DFT results

Crystal  Space group  Theory  Result
Sr4ZnCdP2As2  Pm  r²SCAN  cell volume V 289.4 Å³; number of atoms in the cell 10; volume per atom 28.94 Å³
magnesium vanadium sulfide Mg2V3S5  P-3m1  r²SCAN  cell volume V 165.8 Å³; number of atoms in the cell 10
SiSe3  P21/c  r2SCAN+rVV10  cell volume V (16 atoms) 443.0 Å³
cobalt vanadium oxide CoV3O6  R3  r2SCAN+rVV10  cell volume V (hexagonal axes) 291.6 Å³; number of formula units Z 3
PdPt3Ni4Ge2Si2  I4mm  r²SCAN  cell volume V (Z = 2) 314.2 Å³; volume per atom 13.09 Å³
titanium sulfide TiS2  P-3m1  PBE+D3(BJ)  cell volume V (3 atoms) 53.78 Å³
LiCa3AlAs2Se2  P2/m  r2SCAN+rVV10  cell volume V 414.4 Å³; number of formula units Z 2
iron zirconium oxide FeZrO4  I4/mcm  r2SCAN+U  cell volume V 249.8 Å³; number of atoms in the cell 24